Simulation summary

compound & space group & method & remark & result \\
\hline
Al$_4$As$_2$GeSe & No. 121 & PBEsol & doubtful: two programs disagree under PBEsol & unit cell volume 371.6 Å³; number of atoms in the cell 16 \\
GeSe$_2$ & No. 21 & optB88-vdW & - & unit cell volume (6 atoms) 166.5 Å³ \\
Cl$_8$NbSi & No. 2 & r2SCAN+rVV10 & - & unit cell volume (20 atoms) 556.2 Å³; volume per atom 27.81 Å³ \\
GaAlSb2 & R3m & PBEsol & - & unit cell volume (hexagonal axes) 347.6 Å³; number of atoms in the cell 12 \\
CePt$_8$ & No. 155 & r2SCAN & - & unit cell volume (hexagonal axes, Z = 6) 927.2 Å³; volume per atom 17.17 Å³ \\
I$_2$Mo$_3$Se$_2$ & No. 1 & r2SCAN & - & unit cell volume 351.0 Å³; number of atoms in the cell 14; volume per atom 25.07 Å³ \\
Ga4P3As & Amm2 & r2SCAN & - & unit cell volume 333.5 Å³; number of formula units Z 2 \\
zincblende BrCu & - & r2SCAN & - & unit cell volume 180.9 Å³; number of formula units Z 4 \\
MoO$_3$ & No. 129 & PBEsol & - & unit cell volume (8 atoms) 112.2 Å³; volume per atom 14.03 Å³ \\
Cd4HgZnTe6 & P3m1 & r2SCAN & - & unit cell volume (12 atoms) 410.6 Å³; volume per atom 34.22 Å³ \\
CoFe$_2$Ni & No. 47 & MACE-MPA-0 (machine-learned potential) & - & unit cell volume 45.91 Å³; number of atoms in the cell 4 \\
GeNa$_2$O$_4$Sr & No. 36 & r2SCAN & - & unit cell volume 436.8 Å³; number of formula units Z 4 \\
S$_8$Sn$_3$Ti & No. 166 & r2SCAN & - & unit cell volume (hexagonal axes) 822.4 Å³; number of formula units Z 3 \\
ILi & No. 194 & PET-OMAD-S (machine-learned potential) & - & unit cell volume (4 atoms) 102.0 Å³ \\
Zr2GaSb3 & P-4m2 & r2SCAN & - & unit cell volume 135.6 Å³; number of atoms in the cell 6 \\
Mo$_2$Se$_6$Ta & No. 8 & r2SCAN+D3(BJ) & - & unit cell volume (18 atoms) 374.6 Å³ \\
BaCuOS & No. 47 & HSE06 & - & unit cell volume (4 atoms) 80.62 Å³ \\
As$_2$Cd & No. 98 & LDA & - & unit cell volume 288.7 Å³; number of atoms in the cell 12; volume per atom 24.06 Å³ \\
CaO$_6$Sb$_2$ & No. 12 & PBEsol & - & unit cell volume (Z = 2) 252.9 Å³; volume per atom 14.05 Å³ \\
S$_4$SeZn$_5$ & No. 119 & PET-MAD-S 1.6 (machine-learned potential) & - & unit cell volume 403.7 Å³; number of formula units Z 2 \\
As$_2$V$_3$ & No. 83 & CHGNet 0.3.0 (machine-learned potential) & - & unit cell volume 293.3 Å³; number of formula units Z 4 \\
GeLa$_2$NiO$_6$ & No. 12 & r2SCAN+U & - & unit cell volume 235.2 Å³; number of formula units Z 2 \\
GeNiPt$_2$ & No. 123 & r2SCAN & - & unit cell volume (Z = 1) 55.44 Å³ \\
In$_4$Mo$_5$Nb$_7$O$_{24}$ & No. 38 & r2SCAN & - & unit cell volume (Z = 2) 1204 Å³; volume per atom 15.05 Å³ \\